Computed values

compound  symmetry  theory  result
EuPS3  P21/c  DFT-r2SCAN  vibrational Helmholtz energy A_vib at 50 K 44 meV per atom; vibrational Helmholtz energy A_vib at 100 K 40 meV per atom; vibrational Helmholtz energy A_vib at 200 K 23 meV per atom; vibrational Helmholtz energy A_vib at 298 K -4 meV per atom; vibrational Helmholtz energy A_vib at 600 K -126 meV per atom; vibrational Helmholtz energy A_vib at 1000 K -346 meV per atom
α-As4S4  -  TASK  calculated energy difference ΔEg between the smallest direct and fundamental band gaps in TASK 0.20 eV